1. HfN (P6₃/mmc): PBE volume of the conventional unit cell (4 atoms) 46.46 Å³, volume per atom 11.62 Å³
2. GeSiO₄ (Cmmm): N12 volume of the conventional unit cell (12 atoms) 100.8 Å³, volume per atom 8.397 Å³